Simulation summary

compound, space group, method, result
Sc3MgIr4, R-3m, r2SCAN meta-GGA, unit cell volume (hexagonal axes) 386.2 Å³; number of atoms in the cell 24
As1 Li2 Rb1, Pmmn, r²SCAN+rVV10, cell volume V (Z = 2) 196.9 Å³
As3 Sr2 Zn2, C2/m, r²SCAN+rVV10, volume of the unit cell (Z = 4) 661.9 Å³
B1 Bi1 Cr1 O5, C2/c, r²SCAN+U, unit-cell volume 330.2 Å³; number of formula units Z 4
Bi1 Hf2 K1 O6, I-42m, MACE-MPA-0 (machine-learned potential), cell volume 275.6 Å³; number of formula units Z 2
OsRe2S4Cl2, C2/m, GGA-PBE, unit cell volume 1112 Å³; number of formula units Z 4
FeSi, Pm-3m, rSCAN, cell volume 20.56 Å³; number of formula units Z 1
F1 K1, Fm-3m, GGA-PBEsol, volume of the conventional unit cell (8 atoms) 149.7 Å³